Calculated properties

C22H20CoN6O10 (P-1) / r²SCAN+rVV10 / effective density of valence states at 300 K 6.1e+20 per cm³ / distance to the next valence band of its spin 0.00 eV / distance to the valence top of the other spin 0.52 eV
Na<sub>2</sub>NiMn<sub>2</sub>O<sub>6</sub> (#12) / r²SCAN+U / effective density of valence states at 300 K 4.3e+20 per cm³ / distance to the next valence band of its spin 0.16 eV / distance to the valence top of the other spin 0.54 eV
CaPtNpO6 (P-31c) / DFT-r2SCAN / effective density of valence states at 300 K 1.3e+20 per cm³ / distance to the next valence band of its spin 0.00 eV / distance to the valence top of the other spin 0.03 eV
K<sub>3</sub>CdPu<sub>2</sub>O<sub>9</sub> (#164) / DFT-r2SCAN / effective density of valence states at 300 K 2e+20 per cm³ / distance to the next valence band of its spin 0.79 eV / distance to the valence top of the other spin 0.93 eV